DFT results

Within r²SCAN, Mg4Zn3Sb2O12 in #15 is found to have a Bader partial charge averaged over Mg sites of 1.75 e, a Bader partial charge averaged over Zn sites of 1.33 e, a Bader partial charge averaged over Sb sites of 3.00 e and a Bader partial charge averaged over O sites of -1.42 e. ordered Sc3In0.75Ga0.25 in #123 was studied in r²SCAN, where its Bader partial charge averaged over Sc sites equals 0.86 e, its Bader partial charge averaged over In sites equals -2.43 e and its Bader partial charge averaged over Ga sites equals -2.39 e.